compound  symmetry  functional  volume [Å³/atom]
IrCo2Ta2  P4/mbm, no. 127  DFT-r2SCAN  14.0